hcp Lu
functional: MS2
cell volume: 56.04 Å³
number of atoms in the cell: 2
volume per atom: 28.02 Å³

chalcopyrite LiGaSe2
functional: PBEsol
unit cell volume (16 atoms): 368.7 Å³

CoTe2 in R-3m
functional: r²SCAN+rVV10
conventional cell volume (hexagonal axes): 224.0 Å³
number of formula units Z: 3

HfCl4 in P2/c, no. 13
functional: rev-vdW-DF2
volume of the conventional unit cell: 267.1 Å³
number of formula units Z: 2

Au2CuIn in P4/mmm, no. 123
functional: r2SCAN
unit cell volume: 68.31 Å³
number of atoms in the cell: 4

ZnSnPBi in Pmm2, no. 25
functional: PBEsol
conventional cell volume (Z = 1): 113.6 Å³

SrZr2N3 in P6_3/mmc, no. 194
functional: r2SCAN
unit-cell volume (12 atoms): 166.0 Å³

NaLi2LaAs2 in P-3m1
functional: r2SCAN
conventional cell volume: 123.5 Å³
number of atoms in the cell: 6